Rb3MnCl6 in P21/c by r²SCAN+U+rVV10 -> electron effective mass perpendicular to the ab plane 3.1 mₑ, electron effective mass along b 13 mₑ, me* along a 16 mₑ
alpha-BiI by r²SCAN+rVV10 -> electron effective mass along b 0.11 mₑ, me* along a 0.24 mₑ, electron effective mass perpendicular to the ab plane 6.4 mₑ
Tl2HfBr4Cl2 in #12 by r²SCAN+rVV10 -> electron effective mass along b 0.93 mₑ, effective electron mass at 17° to the c direction 1.3 mₑ, CB effective mass me* at 17° from the a* direction 6.2 mₑ
KLaMo2O8 in #164 by DFT-r2SCAN -> me* (∥ ab) 1.5 mₑ, electron effective mass along [001] 22 mₑ
Bi2NbO5F in Pca21 by DFT-r2SCAN -> electron effective mass along [001] 0.44 mₑ, me* along a 0.47 mₑ
Sb2Te2S in #166 by r²SCAN+rVV10 -> me* (∥ ab) 0.11 mₑ, electron effective mass along [001] 0.14 mₑ
CsFeBP3O11 in #62 by r²SCAN+U -> electron effective mass along [001] 13 mₑ, me* along a 26 mₑ
Sr3ZrTi2O9 in #164 by DFT-r2SCAN -> me* (∥ ab) 0.74 mₑ, electron effective mass along [001] 0.76 mₑ
K2Cr2HAsO10 in #145 by DFT-r2SCAN -> me* (∥ ab) 11 mₑ, electron effective mass along [001] 9.3 mₑ
Li2ZrN2 in #164 by DFT-r2SCAN -> me* (∥ ab) 0.58 mₑ, electron effective mass along [001] 5.0 mₑ
Na3DyTm2Te6 in #12 by r²SCAN+rVV10 -> me* along a 0.39 mₑ, electron effective mass along b 0.39 mₑ, electron effective mass perpendicular to the ab plane 0.64 mₑ
Cs5TaO4F2 in #38 by r²SCAN+rVV10 -> electron effective mass along b 0.50 mₑ, electron effective mass along [001] 0.58 mₑ, me* along a 0.60 mₑ